DFT results

## Fe0.57B0.2P0.13Co0.1 glass
r2SCAN meta-GGA results
remark: a learned potential made the glass
vibrational specific heat (harmonic, T = 100 K): 0.235 J/(g K)
vibrational specific heat (harmonic, T = 150 K): 0.340 J/(g K)
vibrational specific heat (harmonic, T = 200 K): 0.406 J/(g K)
vibrational specific heat (harmonic, T = 250 K): 0.449 J/(g K)
vibrational specific heat (harmonic, T = 300 K): 0.477 J/(g K)
vibrational specific heat (harmonic, T = 400 K): 0.510 J/(g K)

## Y5As2O10Cl (#12)
r2SCAN meta-GGA results
energy separation ΔE to the next valence band: 0.44 eV

## HgCdAsBr (Pmma)
r2SCAN+rVV10 results
dν/dP of the highest-wavenumber mode: 3.7 cm-1/GPa
γi of the highest-frequency mode: 0.34
minimum mode Grüneisen parameter for frequencies at or above 50 cm-1: -0.2
B: 23 GPa

## Be2HgSSe2 (Cmc21)
GGA-PBEsol results
lowest zone-centre optic mode frequency (negative when imaginary): 42.53 cm⁻¹
direction-averaged optical dielectric constant: 7.377
polarization-averaged long-wavelength refractive index: 2.716

## SnSe (P63mc)
GGA-PBEsol results
total energy with respect to the I4/mmm structure: 105.4 meV atom⁻¹

## orthorhombic BiSbSe3, substitutional N on the Se site (N_Se), Wyckoff position 4c at (0.21, 0.25, 0.3)
HSE06 hybrid DFT results
(−/3+) defect level above the top of the valence band: 0.31 eV
(−/3+) defect level below the bottom of the conduction band: 1.03 eV

## Li2GeAs2 (#14)
r2SCAN meta-GGA results
mean atomic volume: 20.8 Å3/atom

## Sr5B3O9F (#62), neutral missing Sr atom (V_Sr), 8d site (0.03, 0.61, 0.25), Sr-rich conditions
r2SCAN meta-GGA results
unrelaxed defect formation energy: 10.53 eV

## PdPt5Te6S6 (#8)
rev-vdW-DF2 results
E_form: -0.35 eV per atom

## Sr5TeSe4 (#87), temp. 600 K
r2SCAN+rVV10 results
median mean free path of heat carriers: 16 nm
κ-weighted median phonon speed: 2.1 km/s
median relaxation time of heat-carrying phonons: 7.2 ps

## K2P2S6 (#71)
r2SCAN+rVV10 results
electron DOS effective mass: 1.7 m0
effective density of states for electrons at T = 300 K: 5.7e+19 cm^-3
splitting between the lowest and second-lowest conduction bands: 0.72 eV
effective mass (holes): 1.0 m0
hole density-of-states effective mass: 3.2 m0
hole effective density of states (Nv) at 300 K: 1.4e+20 cm^-3

## P-31c Ti3O(0001) on P-3m1 La2O3(0001)
r2SCAN+rVV10 results
remark: this method failed a lab check: work of separation
work of separation (WoS): 2.18 J/m2

## alpha-CoI2
r2SCAN+U+rVV10 results
μ_spin(Co): 2.62 Bohr magnetons

## Sn5AuP4 (#139)
r2SCAN meta-GGA results
Sn–P nearest-neighbor distance: 2.73 Å
Au–Sn nearest-neighbor distance: 2.79 Å

## InLaSr (#194)
r2SCAN meta-GGA results
C11: 72.6 GPa
C12: 30.8 GPa
C13: 13.0 GPa
C33: 61.6 GPa
C44: 26.0 GPa

## Cu2Ir2La3Si4 (#71)
r2SCAN meta-GGA results
La-5d N(EF) per eV per La atom: 1.06
La-4f N(EF) per eV per La atom: 0.081
Ir-5d N(EF) per eV per Ir atom: 0.27
Cu-3d N(EF) per eV per Cu atom: 0.12
Si-3p N(EF) per eV per Si atom: 0.27